Simulation summary

[r2SCAN+rVV10] CaTlGeCl5 [C2/c, #15]: Tl 6s PDOS per atom integrated over occupied states = 2.0, normalized first moment of the occupied Tl 6s projected density of states about the VBM = -3.19 eV, Tl 6p PDOS per atom integrated over occupied states = 0.7, Ge 4s PDOS per atom integrated over occupied states = 1.9, normalized first moment of the occupied Ge 4s projected density of states about the VBM = -5.53 eV, Ge 4p PDOS per atom integrated over occupied states = 1.6
[DFT (r2SCAN)] SrCa3Ru2O8 [Iba2]: Ru 4d PDOS per atom integrated over occupied states = 5.9, occupied Ru 4d band center relative to the Fermi level = -4.01 eV, O 2p PDOS per atom integrated over occupied states = 5.1, occupied O 2p band center relative to the Fermi level = -4.04 eV